| formula | method | remark | result |
|---|---|---|---|
| tetragonal PtS (101)/cubic KCl (100) interface | r2SCAN+rVV10 | - | work of separation 0.439 J/m²; d_min (film–substrate) 2.44 Å; interfacial dipole 1.82 eV |
| cubic TaC (100)/orthorhombic PtGe₂ (101) interface | r2SCAN+rVV10 | - | work of separation 1.81 J/m²; d_min (film–substrate) 2.22 Å; contact potential difference Φ(film) − Φ(substrate) -0.85 eV |
| rhombohedral As (0001)/hexagonal Ti₂AlC (0001) interface | r2SCAN+rVV10 | - | work of separation 2.36 J/m²; d_min (film–substrate) 2.49 Å; contact potential difference Φ(film) − Φ(substrate) -0.52 eV |
| PbFCl-type LaSF (001)/cubic AlAs (100) interface | r2SCAN+rVV10 | - | work of separation 1.15 J/m²; d_min (film–substrate) 2.51 Å; interfacial dipole -0.96 eV |
| monoclinic Nb₂Se₃ (101̄)/bcc W (100) interface | r2SCAN+rVV10 | - | work of separation 2.32 J/m²; d_min (film–substrate) 2.45 Å; contact potential difference Φ(film) − Φ(substrate) 0.413 eV |
| hexagonal AlN (0001)B/rhombohedral Ca₂Pt₃O₈ (0001) interface, fit 2 | r2SCAN+rVV10 | - | work of separation 2.70 J/m²; d_min (film–substrate) 2.01 Å; interfacial dipole 2.82 eV |
| hexagonal Ti (0001)/cubic SrF₂ (111) interface | r2SCAN+rVV10 | this method failed a lab check: work of separation | work of separation 0.761 J/m² |
| β-Mo₂N (001)/anti-ThCr2Si2-type Gd₂BiO₂ (001) interface | r2SCAN+rVV10 | - | work of separation 2.09 J/m²; d_min (film–substrate) 2.80 Å; contact potential difference Φ(film) − Φ(substrate) -1.31 eV |